Calculated properties

Within DFT-r2SCAN, Y10BC [P2/m, #10] (1 + 1 superlattice) is found to have a mean nearest-neighbour (NN) distance of carbon for a coordination number of 6 of 2.478 Å and a mean nearest-neighbour (NN) distance of boron for a coordination number of 6 of 2.575 Å.